At the r2SCAN+rVV10 level, the GaP (110) [F-43m]/LiZnP (110) [F-43m] interface, fit 2 shows a work of separation of 0.957 J/m², a shortest distance across of 2.25 Å and an interface dipole of 1.19 eV.
At the r2SCAN+rVV10 level, the BiOI (001) [P4/nmm]/SrTiO3 (100) [Pm-3m] interface shows a work of separation of 0.396 J/m², a shortest distance across of 3.18 Å and an interface dipole of -0.795 eV.
According to r2SCAN+rVV10, the ZrRu (100) [Pm-3m]/WC (10-10) [P-6m2] interface has a work of separation of 4.98 J/m², a shortest distance across of 2.19 Å and a contact potential of -1.15 eV.
According to r2SCAN+rVV10, the Gd2BiO2 (001) [I4/mmm]/Sr4P2O (001) [I4/mmm] interface (remark: this method failed a lab check: work of separation) has a work of separation of 0.77 J/m².
At the r2SCAN+rVV10 level, the Ag (111) [Fm-3m]/Sr2B2O5 (001) [P21/c] interface (remark: this method failed a lab check: work of separation) shows a work of separation of 0.615 J/m².
At the r2SCAN+rVV10 level, I41/amd Mo2N(001) on Pm-3m SrTiO3(100) (remark: this method failed a lab check: work of separation) shows a work of separation of 2.25 J/m².
According to r2SCAN+rVV10, the CdZnTe2 (100) [P-4m2] [zincblende (110)]/SrTiO3 (110) [Pm-3m] interface has a work of separation of 0.421 J/m², a shortest distance across of 1.92 Å and an interface dipole of 0.632 eV.
According to r2SCAN+rVV10, the W (110) [Im-3m]/HfSiO4 (101) [I41/amd] interface (remark: this method failed a lab check: work of separation) has a work of separation of 2.15 J/m².
At the r2SCAN+rVV10 level, the AuSn (10-10) [P63/mmc]/SrAg5 (10-10) [P6/mmm] interface shows a work of separation of 1.84 J/m², a shortest distance across of 2.87 Å and a contact potential of 1.27 eV.
According to r2SCAN+rVV10, the TaAs2 (20-1) [C2/m]/SrF2 (111) [Fm-3m] interface, fit 2 (remark: this method failed a lab check: work of separation) has a work of separation of 0.516 J/m².
At the r2SCAN+rVV10 level, the LaCu2 (0001) [P6/mmm]/TiSi (001) [Pnma] interface shows a work of separation of 2.91 J/m², a shortest distance across of 2.24 Å and a contact potential of 0.344 eV.
At the r2SCAN+rVV10 level, a film of TiN (001) on VN (110) shows a work of separation of 2.25 J/m², a work of adhesion (at most twice the metal's surface energy) of 2.25 J/m², a contact angle of 75 degrees and a spacing of 1.94 Å.
According to r2SCAN+rVV10, the Li2S (111) [Fm-3m]/CdS (111)A [F-43m] interface, fit 2 has a work of separation of 0.861 J/m², a shortest distance across of 2.38 Å and an interface dipole of -1.25 eV.
At the r2SCAN+rVV10 level, the MgGeP2 (100) [I-42d]/AlGa3N4 (010) [Cm] [wurtzite (11-20)] interface shows a work of separation of 1.67 J/m², a shortest distance across of 1.77 Å and an interface dipole of 1.28 eV.
According to r2SCAN+rVV10, the RhF3 (01-12) [R-3c]/CdAs2 (100) [I4122] interface, fit 2 has a work of separation of 1.68 J/m², a shortest distance across of 2.24 Å and an interface dipole of 3.71 eV.
According to r2SCAN+rVV10, the SrN6 (001) [Fddd]/BaSnO3 (100) [Pm-3m] interface, fit 2 has a work of separation of 0.717 J/m², a shortest distance across of 2.22 Å and an interface dipole of 1.85 eV.
According to r2SCAN+rVV10, the MoP (10-10) [P-6m2]/LaVO4 (010) [P21/c] interface (remark: this method failed a lab check: work of separation) has a work of separation of 0.617 J/m².
At the r2SCAN+rVV10 level, the CaNb2O4 (010) [Pbcm]/SrCO3 (001) [Pnma] interface shows a work of separation of 1.91 J/m², a shortest distance across of 2.32 Å and an interface dipole of 1.06 eV.
According to r2SCAN+rVV10, the InGaO3 (11-20) [P63/mmc]/InP (110) [F-43m] interface has a work of separation of 1.27 J/m², a shortest distance across of 2.10 Å and an interface dipole of -0.300 eV.
At the r2SCAN+rVV10 level, the BaTe2 (112) [I4/mcm]/VFeSb (110) [F-43m] interface shows a work of separation of 1.93 J/m², a shortest distance across of 2.51 Å and an interface dipole of -0.521 eV.
According to r2SCAN+rVV10, the Sc2Te3 (001) [Fddd]/AlGaAs2 (100) [P-4m2] [zincblende (110)] interface has a work of separation of 1.14 J/m², a shortest distance across of 2.65 Å and an interface dipole of -0.25 eV.
According to r2SCAN+rVV10, P63mc ZnO(10-10) on P63/mmc MoTe2(0001) has a work of separation of 0.54 J/m², a shortest distance across of 3.02 Å and an interface dipole of 0.51 eV.
According to r2SCAN+rVV10, the YScO3 (001) [Pnma]/CuInS2 (110) [I-42d] interface, fit 2 has a work of separation of 1.13 J/m², a shortest distance across of 1.96 Å and an interface dipole of -0.781 eV.
According to r2SCAN+rVV10, the Ta2AlC (0001) [P63/mmc]/CuGaSe2 (110) [I-42d] interface (remark: this method failed a lab check: work of separation) has a work of separation of 2.69 J/m².